Compound	Symmetry	Method	Remark	Result	observed
Sr2FeSnO6	P4/mmm, #123	r²SCAN+U	the magnetic order is undecided	largest atomic moment 3.47 μB; magnetisation 0.00 T; size of the spin polarisation at Fermi level 0.0 %; lead of parallel spins over the best other order -3 meV per magnetic atom	-
Sr2MnReO6	C2/m	r2SCAN meta-GGA	-	largest atomic moment 3.64 μB; magnetisation 0.00 T; size of the spin polarisation at Fermi level 0.0 %; lead of parallel spins over the best other order -15 meV per magnetic atom	Sr2MnReO6 (double perovskite, P21/c): saturation moment per atom = 0.28 μB (4.2 K, at 5 T)
RbVNiAs<sub>2</sub>	P4/nmm	r2SCAN meta-GGA	-	largest atomic moment 1.33 μB; magnetisation 0.00 T; size of the spin polarisation at Fermi level 0.0 %; lead of parallel spins over the best other order -68 meV per magnetic atom	-
Tl<sub>3</sub>CrF<sub>6</sub>	Fm-3m	r²SCAN+U	-	largest atomic moment 2.41 μB; magnetisation 0.00 T; lead of parallel spins over the best other order -1 meV per magnetic atom	-
Sr<sub>4</sub>Mn<sub>4</sub>O<sub>11</sub>	Amm2	r2SCAN meta-GGA	-	largest atomic moment 2.90 μB; magnetisation 0.00 T; lead of parallel spins over the best other order -129 meV per magnetic atom	-
Gd2Cu4GeSi3	P4/mmm	r²SCAN+rVV10	the magnetic order is undecided	largest atomic moment 7.09 μB; magnetisation 0.00 T; size of the spin polarisation at Fermi level 0.0 %; lead of parallel spins over the best other order -5 meV per magnetic atom	-
chromium dioxide (CrO<sub>2</sub>)	I-42d	r²SCAN+rVV10	-	largest atomic moment 1.61 μB; magnetisation 0.49 T; size of the spin polarisation at Fermi level 100 %; lead of parallel spins over the best other order 26.7 meV per magnetic atom	CrO2 (P42/mnm): saturation magnetisation = 0.647 T (298 K)
Li<sub>3</sub>Fe<sub>2</sub>O<sub>5</sub>	C2/m	r2SCAN meta-GGA	-	largest atomic moment 3.87 μB; magnetisation 0.96 T	-